Calculated properties

compound & space group & functional & result \\
\hline
orthorhombic K$_3$Ba$_2$CaBi$_3$ & Imm2 & vdW-DF-cx & cell volume 805.9 Å³; number of formula units Z 2 \\
Al2ZrN3 & Cmc21 & r2SCAN & cell volume (24 atoms) 280.1 Å³; volume per atom 11.67 Å³ \\
BiAlO3 & Cm & r2SCAN+rVV10 & cell volume 116.7 Å³; number of atoms in the cell 10 \\
tetragonal Y$_2$TiIr$_3$ & P4/mmm & PET-MAD-S 1.6 (machine-learned potential) & cell volume 109.2 Å³; number of formula units Z 1 \\